Calculated properties

| Crystal | Space group | Functional | Result |
|---|---|---|---|
| Ti8Nb | I4/mmm | r²SCAN | ΔE$_{hull}$ 94 meV/atom; cohesive energy (E$_{coh}$) 4.78 eV atom⁻¹; N(E$_F$) 1.50 per eV per atom; Sommerfeld constant without mass enhancement 31.86 mJ/(mol K²); crystal density 5.04 g cm⁻³ |
| Bi$_2$Ga$_2$Au$_7$Mg | C2/m | r²SCAN | ΔE$_{hull}$ 74 meV/atom; cohesive energy (E$_{coh}$) 3.14 eV atom⁻¹; N(E$_F$) 0.39 per eV per atom; Sommerfeld constant without mass enhancement 11.2 mJ/(mol K²); crystal density 12.94 g cm⁻³; DFT+SOC formation energy -0.145 eV atom⁻¹ |